Computed values

## rhombohedral Bi2SnSe4 [R-3m, no. 166]
optB86b-vdW results
total spin moment per formula unit: 0.00 μB

## orthorhombic BeSiO3 [Aem2, no. 39]
HSE06 hybrid DFT results
net magnetic moment: 0.00 μB/formula unit

## tetragonal bismuth orthoarsenate (BiAsO4) [I41/a, no. 88]
HSE06 hybrid DFT results
magnetic moment: 0.00 μB/formula unit

## monoclinic Na2TiSb2O8 [C2/m, no. 12]
r2SCAN+rVV10 results
total spin moment per formula unit: 0.00 μB

## rock-salt rubidium fluoride
r2SCAN+U+rVV10 results
total magnetic moment: 0.00 μB/formula unit

## tetragonal Pu2TcAu [P4/mmm, no. 123]
r2SCAN meta-GGA results
total spin moment: 10.01 μB/formula unit

## orthorhombic MnPbO4 [Cmmm, no. 65]
DFT (PBE) results
remark: another spin order may be lower
net magnetic moment: 3.00 μB per formula unit

## tetragonal Fe2PtNi [I-4m2, no. 119]
r2SCAN meta-GGA results
magnetic moment per formula unit: 7.15 μB

## rhombohedral CoNi3 [R-3m, no. 166]
r2SCAN meta-GGA results
total spin moment: 3.93 μB/formula unit

## orthorhombic BaFe2PdO5 [Pmma, no. 51]
r2SCAN+U results
magnetic moment: 0.00 μB per formula unit

## tetragonal FeCo14Ge [P4/mmm, no. 123]
r2SCAN meta-GGA results
magnetic moment: 27.71 μB per formula unit

## orthorhombic MnCoZn4 [Immm, no. 71]
DFT (PBEsol) results
remark: another spin order may be lower
total spin moment per formula unit: 4.21 μB